First-principles data

tetragonal Ti5Mo4Ir (#123) | PBEsol | volume of the conventional unit cell (10 atoms) 151.0 Å³ | volume per atom 15.10 Å³
In4P2BiSb (P-4m2) | PBEsol | volume of the unit cell (8 atoms) 243.6 Å³